Simulation summary

Q: What does r²SCAN+SOC give for holes in C10H8CdN2O4S (P-421m)?
A: The Seebeck coefficient at 300 K and a carrier concentration of 1e+18 cm⁻³ is 631 uV/K, the Seebeck coefficient at 300 K and a carrier concentration of 1e+19 cm⁻³ is 433 uV/K, the Seebeck coefficient at 300 K and a carrier concentration of 1e+20 cm⁻³ is 235 uV/K and the Seebeck coefficient at 300 K and a carrier concentration of 1e+21 cm⁻³ is 59 uV/K.